Computed values

crystal; space group; method; result
lanthanum platinum tin antimonide La2Pt4Sn3Sb; P-4m2; r²SCAN; "ΔE_hull 57 meV atom⁻¹; cohesive energy (E_coh) 5.25 eV/atom; Fermi-level density of states 0.52 per eV per atom; Sommerfeld constant without mass enhancement 12.2 mJ/(mol K²); ρ 11.14 g/cm3; formation energy per atom including spin-orbit coupling -0.935 eV/atom"
EuMgRh; P-62m; r²SCAN; "ΔE_hull 13 meV atom⁻¹; cohesive energy (E_coh) 3.55 eV/atom; Fermi-level density of states 1.09 per eV per atom; Sommerfeld constant without mass enhancement 7.71 mJ/(mol K²); ρ 7.11 g/cm3"